DFT results

r2SCAN+DMFT at 600 K, paramagnetic gives rhombohedral ScTiN₂ (R-3m) a correlation-induced mass enhancement calculated with DMFT of 1.13, a DMFT local moment μ_loc (instantaneous) of 1.365 μB, a long-time local moment from DMFT of 0.09 μB and a DMFT gap in the paramagnetic phase of 0.0 eV.

PBEsol+DMFT at 600 K, paramagnetic predicts that Ti4SiN3 (P63/mmc) has a correlation-induced mass enhancement calculated with DMFT of 1.20, a linear specific-heat coefficient γ (DMFT, per f.u.) of 10.4 mJ/(mol K²), a largest instantaneous local magnetic moment along one axis from DMFT of 1.54 μB, a largest screened local moment along one axis from paramagnetic DMFT of 0.10 μB and a DMFT gap in the paramagnetic phase of 0.0 eV.